DFT results

formula  space group  functional  result
CSn2Pb  Pmn2_1  PET-OMat-S (machine-learned potential)  cell volume 215.3 Å³; number of formula units Z 2
Zn4CsAs3  P4/mmm  MS1  unit cell volume 188.0 Å³; number of formula units Z 1; volume per atom 23.49 Å³
ScLuRb2S4  P-3m1  SCAN+rVV10  volume of the conventional unit cell (Z = 1) 198.0 Å³
CdAu2Ag3  P-62m  r²SCAN  volume of the unit cell 106.6 Å³; number of atoms in the cell 6; volume per atom 17.76 Å³
Pb2ZnTi  P4/mmm  HSE03  cell volume V (Z = 1) 88.28 Å³; volume per atom 22.07 Å³
bcc mercury  -  PBE  unit cell volume 56.98 Å³; number of atoms in the cell 2
LiCaN  Pnma  r²SCAN+rVV10  volume of the conventional unit cell 145.2 Å³; number of formula units Z 4
MgCaS2  Cmcm  PBEsol  unit cell volume 348.5 Å³; number of formula units Z 4; volume per atom 21.78 Å³
NiLa  Cmcm  HSEsol  unit cell volume 176.2 Å³; number of formula units Z 4
V53Th  Pm-3m  PBEsol  unit cell volume (54 atoms) 710.6 Å³; volume per atom 13.16 Å³
NaAl2S3I  Cm  r²SCAN+rVV10  unit-cell volume (Z = 2) 363.8 Å³; volume per atom 25.98 Å³
ZrTiSi2  P21/m  PET-OMAD-S (machine-learned potential)  unit cell volume 127.8 Å³; number of atoms in the cell 8
CaC2As2  P-1  r²SCAN  unit cell volume (Z = 6) 538.5 Å³
CuCo3LaC  P6/mmm  r²SCAN  cell volume V 150.6 Å³; number of atoms in the cell 12
C6Br4S4  P2_1/c  PET-MAD-S 1.6+D3(BJ) (machine-learned potential)  cell volume V 598.8 Å³; number of formula units Z 2
La6SbTe3S2  C2/m  r²SCAN  unit cell volume (Z = 2) 754.3 Å³